Task: estimate the r2SCAN result for Ca2InGaS5 in #36.
Answer: most intense Raman peak 305 cm-1, percentage contribution of the strongest mode to the total integrated Raman intensity 23, scattering efficiency of the strongest Raman-active phonon 710 ×10⁻⁹ per cm per sr, total Raman scattering efficiency S 3100 ×10⁻⁹ per cm per sr and average ion-clamped dielectric constant 5.78